DFT results

C11H18EuI2N4O3 (P-1), 151Eu Mössbauer parameters by r2SCAN+rVV10 → isomer shift against EuF3 (Eu) -8.8 mm/s, quadrupole coupling (Eu) -15.08 mm/s, field gradient Vzz (Eu) -12.0 ×10²¹ V/m², field gradient's asymmetry (Eu) 0.72
BiCaEu2Na3Sb2 (Amm2), 151Eu Mössbauer parameters by r2SCAN+rVV10 → isomer shift against EuF3 (Eu) -11.6 mm/s, quadrupole coupling (Eu) 13.67 mm/s, field gradient Vzz (Eu) 10.9 ×10²¹ V/m², field gradient's asymmetry (Eu) 0.07
EuF4H2 (Fddd), 151Eu Mössbauer parameters by DFT-r2SCAN → isomer shift against EuF3 (Eu) -15.6 mm/s, quadrupole coupling (Eu) 4.95 mm/s, field gradient Vzz (Eu) 3.94 ×10²¹ V/m², field gradient's asymmetry (Eu) 0.07
EuSb2Zn (P4/nmm), 151Eu Mössbauer parameters by r2SCAN+rVV10 → isomer shift against EuF3 (Eu) -10.5 mm/s, quadrupole coupling (Eu) 2.57 mm/s, field gradient Vzz (Eu) 2.04 ×10²¹ V/m², field gradient's asymmetry (Eu) 0.00